rev-vdW-DF2 run on Al2I3Br3 [Cm] finished: unit cell volume (16 atoms) = 503.4 Å³, volume per atom = 31.46 Å³
r²SCAN+rVV10 run on Pb15SbSe16 [Im-3m] finished: unit cell volume (64 atoms) = 1841 Å³
r²SCAN+rVV10 run on BaAg2O4 (barium silver oxide) [Cmmm] finished: unit cell volume (14 atoms) = 236.0 Å³
r²SCAN run on La6RuSn2 [P-62m] finished: unit cell volume (9 atoms) = 282.6 Å³, volume per atom = 31.40 Å³